Simulation summary

When Al3PAs2 in Cm, monoclinic is calculated with r2SCAN, the cell volume (24 atoms) is 528.9 Å³.

When PbO in Fm-3m, cubic is calculated with LAK, the cell volume (Z = 4) is 150.2 Å³.

When BePbS2 in Pmc21 is calculated with r2SCAN, the cell volume (8 atoms) is 187.5 Å³ and the volume per atom is 23.43 Å³.

When Zr2AsSe in P63/mmc is calculated with r2SCAN, the cell volume (8 atoms) is 165.8 Å³.